We ran r²SCAN + SOC on NbVNiRh [Pmmm, orthorhombic] and found that its local orbital moment on V for spin quantisation along the a axis is -0.008 Bohr magnetons and its orbital moment μL of V for b-axis magnetisation is -0.015 Bohr magnetons. When Hf6MnGe2 [P-62m, hexagonal] is calculated with r²SCAN + SOC, the local orbital moment on Mn for spin quantisation along the a axis is -0.045 Bohr magnetons.